DFT results

Cu(IO3)2 (copper(II) iodate) [P2_1, No. 4]
functional: harmonic phonons (r2SCAN+U, with PBEsol+U's Born charges)
r2SCAN+U ZPE: 62.7 meV/atom
r2SCAN+U vibrational entropy S_vib at 298 K: 212.4 J/(mol K)
harmonic isochoric heat capacity at 298 K from r2SCAN with a Hubbard U correction: 174.6 J/(mol K)
expt.: Cu(IO3)2 (phase not stated): standard entropy = 218 J/(mol K) (298 K)